compound, space group, method, remark, result
tetragonal LaOCl, -, SevenNet-l3i5 (machine-learned potential), -, unit cell volume (Z = 2) 119.2 Å³; volume per atom 19.87 Å³
cubic Ra2LaOsO6, #225, DFT (r2SCAN), not the ground state, unit cell volume 652.8 Å³; number of atoms in the cell 40; volume per atom 16.32 Å³
orthorhombic Sr4Zr4O11, #38, DFT (r2SCAN), -, unit cell volume (38 atoms) 559.4 Å³
monoclinic Ni2PtZn2, #12, DFT (r2SCAN), -, unit cell volume (Z = 2) 124.9 Å³; volume per atom 12.49 Å³
orthorhombic LaMnHfO5, #33, r2SCAN+U, -, unit cell volume (64 atoms) 844.8 Å³
rhombohedral Ga13P2, #166, DFT-PBEsol, -, "unit cell volume (hexagonal axes, Z = 3) 1023 Å³"
monoclinic HfRuTaO7, #14, r2SCAN+rVV10, -, unit cell volume (80 atoms) 902.4 Å³
In2Al5P7, R3m, hybrid DFT (HSE06), -, "unit cell volume (hexagonal axes, 42 atoms) 917.8 Å³"
AcWO4, Cmcm, DFT (r2SCAN), -, unit cell volume (24 atoms) 337.7 Å³
rhombohedral MgZr2Te3, #160, DFT (r2SCAN), -, "unit cell volume (hexagonal axes, Z = 3) 447.8 Å³"
2H-CuGaO2, P63/mmc, DFT (LDA), -, unit cell volume (Z = 2) 85.83 Å³; volume per atom 10.73 Å³
Zn6S5Te, C2, DFT (r2SCAN), -, unit cell volume (Z = 2) 501.6 Å³; volume per atom 20.90 Å³
rhombohedral BiI3, R-3, PBE+D3(BJ), -, unit cell volume (hexagonal axes) 1012 Å³; number of formula units Z 6
tetragonal Sc4FeZn3, #123, DFT (r2SCAN), -, unit cell volume 144.4 Å³; number of formula units Z 1
CaSn2Te3, P-3m1, hybrid DFT (HSE06), -, unit cell volume (6 atoms) 195.8 Å³
monoclinic NaSbTi2O6, #12, r2SCAN+D3(BJ)-ATM, -, unit cell volume (20 atoms) 289.5 Å³